formula, symmetry, method, result
trigonal cesium bismuth double molybdate, P-3m1, DFT-LDA, unit cell volume (12 atoms) 240.5 Å³
tetragonal Si3Sn, P-4m2, GFN1-xTB (tight binding), unit cell volume 96.45 Å³; number of formula units Z 1; volume per atom 24.11 Å³
monoclinic AgCo6Cu, C2/m, DFT (PBEsol), unit cell volume 181.4 Å³; number of formula units Z 2; volume per atom 11.33 Å³
rhombohedral Fe3Ni2O24P6Sb, R3, r2SCAN+U, "volume of the conventional unit cell (hexagonal axes, 108 atoms) 1302 Å³"
tetragonal InN4Sc3, I4/mmm, DFT (PBEsol), conventional cell volume 184.3 Å³; number of formula units Z 2; volume per atom 11.52 Å³
orthorhombic Ag3CaSi2, Cmmm, DFT (PBEsol), volume of the unit cell 218.6 Å³; number of formula units Z 2; volume per atom 18.21 Å³
tetragonal Cu2LaLuO2S2, P4mm, r2SCAN meta-GGA, unit cell volume 125.8 Å³; number of formula units Z 1
monoclinic LaS4SiTl, P21, r2SCAN meta-GGA, unit cell volume 368.8 Å³; number of formula units Z 2
orthorhombic HfMo2N, Cmmm, r2SCAN meta-GGA, cell volume V (Z = 2) 116.2 Å³; volume per atom 14.52 Å³
cubic CdS4Sc2, Fd-3m, r2SCAN meta-GGA, unit cell volume 1253 Å³; number of formula units Z 8
monoclinic AgLiO4ThTl2, Cm, DFT (PBEsol), volume of the unit cell (Z = 2) 340.4 Å³; volume per atom 18.91 Å³
hexagonal Ge3Hf3N8, P-6, r2SCAN meta-GGA, volume of the conventional unit cell (14 atoms) 204.0 Å³; volume per atom 14.57 Å³
rhombohedral AlB5N6, R3, r2SCAN meta-GGA, volume of the conventional unit cell (hexagonal axes) 237.7 Å³; number of atoms in the cell 36; volume per atom 6.604 Å³
rhombohedral Br8Co2KPb, R-3, r2SCAN+U+rVV10, "conventional cell volume (hexagonal axes, 36 atoms) 1125 Å³; volume per atom 31.25 Å³"
rhombohedral PtTe4Ti2, R-3m, r2SCAN+rVV10, "cell volume (hexagonal axes, Z = 3) 539.1 Å³"
tetragonal F7K3U, I41/a, r2SCAN+U, volume of the conventional unit cell 1536 Å³; number of formula units Z 8
K2CeInBr8, P2/m, r2SCAN+U, cell volume V (12 atoms) 446.3 Å³; volume per atom 37.19 Å³
Cs3TaSe4, I-42m, MS-PBEl, unit cell volume 862.9 Å³; number of formula units Z 2
Tl3WO3F3, R3, HSE06 hybrid DFT, unit cell volume (hexagonal axes) 585.1 Å³; number of atoms in the cell 30; volume per atom 19.50 Å³
tetragonal Al3Ga2N4P, I-4m2, r2SCAN meta-GGA, unit cell volume 244.2 Å³; number of formula units Z 2; volume per atom 12.21 Å³
orthorhombic GaMgRu, Cmcm, PET-OMat-S (machine-learned potential), conventional cell volume 194.7 Å³; number of atoms in the cell 12
orthorhombic Co2GaMg2, Immm, DFT (PBEsol), unit-cell volume 149.0 Å³; number of atoms in the cell 10
tetragonal CdSeSn4Te4, I4mm, r2SCAN+rVV10, unit-cell volume (Z = 2) 598.4 Å³; volume per atom 29.92 Å³
VTa4, R-3m, r2SCAN+SOC, "unit cell volume (hexagonal axes, 15 atoms) 257.2 Å³"